DFT results

Q: What does r²SCAN give for tetragonal zirconium platinum cobalt silicide (Zr2PtCo3Si4) [P-4m2]?
A: The V/N is 13.9 Å³ per atom.

Task: estimate the HSE06 result for gamma-SeO2 [Pmc21].
Answer: electronic contribution to the dielectric constant 3.78, real part of the refractive index 1.94, birefringence magnitude 0.314, electronic zero-frequency reflectivity R(0) 0.103 and electronic polarizability 4.79 Å³ per formula unit
Experiment gives SeO2 (P42/mbc) a refractive index of 1.76 (at 589 nm) and a size of the birefringence of 0.03 (at 589 nm).